Crystal, Symmetry, Method, Remark, Result
AlB2-type BaGa₂, "P6/mmm, hexagonal", r²SCAN, -, magnetic moment 0.00 μB per formula unit
La2InFeO6, R-3, HISS, not the ground state, magnetic moment 5.0 μB per formula unit
LiHCl₂, "Pmn2₁, orthorhombic", r²SCAN, -, total spin moment 0.00 μB/formula unit
Ga₂RuOS₂, "I4/mmm, tetragonal", r2SCAN+rVV10, -, total magnetic moment 0.00 μB per formula unit
CoFeF₆, "P4₂nm, tetragonal", r2SCAN+U, -, total magnetic moment per formula unit 1.00 μB
YB₂C₂, "P4/mbm, tetragonal", GGA-PBEsol, -, net moment 0.00 μB/formula unit
Fe2Pt3Ni3, P4mm, GGA-PBE, another spin order may be lower, total magnetic moment 9.26 μB/formula unit
YNiCoO₄, "I4̄m2, tetragonal", r2SCAN+U, -, total spin moment per formula unit 0.00 μB
Sr2AmOsO6, P21/c, r²SCAN, -, total spin moment 3.0 μB per formula unit
LiCd₂AlS₄, "I4̄2m, tetragonal", HSE, -, total spin moment 0.00 μB per formula unit
RuSF₂, "P2₁/m, monoclinic", r2SCAN+rVV10, the magnetic order is undecided, total spin moment per formula unit 0.50 μB
LaPtAuSi₂, "I4mm, tetragonal", r²SCAN, -, magnetic moment 0.00 μB per formula unit
Y₈OsSi₇O₂₈, "Cm, monoclinic", r2SCAN0, -, total magnetization per formula unit 2.00 μ_B
TiNb₃Co₈Al₄, "Pm3̄m, cubic", AM05, another spin order may be lower, total spin moment 6.38 μB/formula unit
Mn₃GaN, "Pm3̄m, cubic", GGA-PBE, -, magnetic moment per formula unit 2.91 μB
CaMg12V5O18, Cm, r2SCAN+U, -, net moment per formula unit 0.00 μB